First-principles data

Formula & Space group & Method & Shortest nearest-neighbor distance [Å] \\
\hline
ordered Cd$_{0.75}$Zn$_{0.25}$Se$_{0.75}$Te$_{0.25}$ & Cm & HSE06 & 2.492 \\